First-principles data

- hexagonal TbAg3(CN)6·3H2O (#193): r²SCAN+rVV10 shifted to the HSE06 gap (remark: 4f levels left out) onset of direct absorption at 1 per μm 3.19 eV, calculated onset above band gap 0.02 eV, onset of direct absorption at 10 per μm 3.25 eV, direct absorption at 589 nm 0.00 per μm, efficiency of an ideal solar cell 0.5 μm thick by direct absorption 2.9 %
- orthorhombic Ag2Au3Sb (#65): r²SCAN elastic constant (C44) 11.9 GPa, elastic constant (C55) 33.4 GPa, elastic constant (C66) 6.9 GPa
- non-crystalline Si0.63Ge0.37O2: r²SCAN with HSE06's shift (remark: a learned potential made the glass) calculated Tauc gap 5.778 eV, refractive index at 633 nm 1.525
- CsHgRhF6 (P312): r²SCAN nearest neighbours (Rh–F) 1.98 Å, nearest neighbours (Hg–F) 2.33 Å, nearest neighbours (Cs–F) 2.98 Å
- tetragonal Ta4FeP (#124): r²SCAN shear modulus 118 GPa, Young's modulus 303 GPa, Poisson ratio 0.28, density 14.4 g/cm³, hydrostatic bulk modulus 229 GPa, universal anisotropy index 0.01 [measured: density 14.45 g/cm³ (Nb4CoSi type, X-ray density, X-ray diffraction)]
- tetragonal SrCuSeF(1 0 2) surface (#129), terminated by CuF over SrSe: r²SCAN surface energy 0.49 J/m²
- non-crystalline Zr0.5Hf0.27La0.23O1.89: r²SCAN+rVV10 (remark: a learned potential made the glass) density 6.71 g/cm³
- triclinic CuV6O15 (#1): r²SCAN+U elastic constant (C44) 41.6 GPa, elastic constant (C55) 40.7 GPa, elastic constant (C66) 45.5 GPa, elastic constant (C14) -18.3 GPa
- hexagonal Sc2Te (#186): GGA-PBEsol volume 25.3 Å³ per atom
- rhombohedral AlSe (#160), anion: Se: HSE energy of hydrolysis to H2Se -1.00 eV per H₂O
- HfSe2 (0001)/RbLaS2 (0001): r²SCAN+rVV10 work of separation 0.26 J/m², shortest distance across 3.35 Å, interface dipole 2.67 eV
- Fe6Ga2B (P-62m): PBEsol+DMFT at 600 K with a fixed double counting magnetic ions' share of the states at the poorer edge of the gap by DMFT, taken as 0 if there is no gap or a wide band sets it 0.00 %
- monoclinic Ag4RhF7 (#12): HSE calculated band gap 1.97 eV
- Ta2N (0001)/InSb (111)A: r²SCAN+rVV10 shortest distance across 2.75 Å
- orthorhombic VC (#63): WC density of states within about 0.2 eV of the Fermi level 0.518 states/eV per atom, mean Fermi velocity 4.552 10⁵ m/s
- tetragonal Sr2MgRhO6 (#87): r²SCAN electron mass (in the ab plane) 0.50 m_e, electron mass (along c) 22 m_e